First-principles data

We ran r2SCAN and r2SCAN+rVV10 on Tl₄PbI₆ (thallium lead iodide) [Pbam] and found that its clamped-ion dielectric permittivity ε(∞) is 6.24, its ionic dielectric constant ε_ion is 14.0, its refraction index is 2.50, its optical birefringence is 0.013, its reflectance R (hν < Eg) is 0.183 and its optical polarizability is 64.9 Å³ per formula unit.
When BeO₇Pb₂Si₂ [P4̄2₁m] is calculated with DFT-r2SCAN, the clamped-ion dielectric permittivity ε(∞) is 3.83, the lowest zone-centre optical mode frequency is 39 cm⁻¹ and the highest phonon frequency at Γ with the non-analytical term correction is 1055 cm⁻¹.